Computed values

At the r²SCAN+rVV10 level, Y2Te5O13 (space group P-1) shows a rms displacement along one axis at 0 K (Y) of 0.037 Å, a rms displacement along one axis at 0 K (Te) of 0.034 Å and a rms displacement along one axis at 0 K (O) of 0.062 Å. At the r2SCAN level, BaCuF$_4$ (space group No. 36) shows a rms displacement along one axis at 0 K (Ba) of 0.040 Å, a rms displacement along one axis at 0 K (Cu) of 0.042 Å and a rms displacement along one axis at 0 K (F) of 0.068 Å. At the r2SCAN level, Cs$_3$Ga$_2$F$_9$ (space group No. 194) shows a rms displacement along one axis at 0 K (Cs) of 0.048 Å, a rms displacement along one axis at 0 K (Ga) of 0.044 Å and a rms displacement along one axis at 0 K (F) of 0.069 Å. According to r2SCAN, T′-Pr$_2$CuO$_4$ has a rms displacement along one axis at 0 K (Pr) of 0.032 Å, a rms displacement along one axis at 0 K (Cu) of 0.039 Å and a rms displacement along one axis at 0 K (O) of 0.057 Å. At the r2SCAN level, V$_5$Ge$_3$ (space group No. 193) shows a rms displacement along one axis at 0 K (V) of 0.042 Å and a rms displacement along one axis at 0 K (Ge) of 0.037 Å. At the r2SCAN level, IrIn$_3$ (space group No. 62) shows a rms displacement along one axis at 0 K (Ir) of 0.031 Å and a rms displacement along one axis at 0 K (In) of 0.040 Å. According to r2SCAN, AuCd-type MoPt has a rms displacement along one axis at 0 K (Mo) of 0.031 Å and a rms displacement along one axis at 0 K (Pt) of 0.026 Å. According to r2SCAN, Cu$_4$SnP$_{10}$ (space group No. 160) has a rms displacement along one axis at 0 K (Cu) of 0.049 Å, a rms displacement along one axis at 0 K (Sn) of 0.042 Å and a rms displacement along one axis at 0 K (P) of 0.046 Å.